Calculated properties

Ga6MgY [P4/mmm]; DFT (r2SCAN) (remark: metallic, and in good metals electrons carry most of the heat); bulk over shear modulus 3.19; longitudinal sound speed 3.99 km/s; transverse sound speed 1.87 km/s; mean sound speed 2.11 km/s; Debye temperature 238 K; minimum lattice thermal conductivity 0.62 W/(m K)
ULiCl4 [I41/a]; r²SCAN+U; other spins edge below the valence band top 2.78 eV; other spins edge above the conduction band bottom 0.83 eV
VZnO3 [Cmcm], T = 300 K; r²SCAN+U; lattice thermal conductivity (a) 6.6 W/(m K); lattice thermal conductivity (b) 5.2 W/(m K); lattice thermal conductivity (c) 8.1 W/(m K)
FrF4 [P21/c]; DFT (r2SCAN); formation energy -1.2 eV/atom
FeSi2 [I4/mcm]; PET-OMat-S (machine-learned potential) (remark: not the ground state; without LO-TO splitting); highest zone-center phonon 413 cm-1
AlCu8 [I4/mmm]; DFT (r2SCAN); resistivity times mean free path along worst axis 7.92 ×10⁻¹⁶ Ω m²
Sn2FeMgO6 [P1], (1-11) face, outermost layer O, subsurface 2 O, from the bulk band edges; hybrid DFT (HSE06); surface ionization energy 6.2 eV
ZnIrCoNb [F-43m]; DFT (r2SCAN); electrons per atom (filled shells, Zn 3d) 9.9; band centre from the Fermi level (filled shells, Zn 3d) -7.31 eV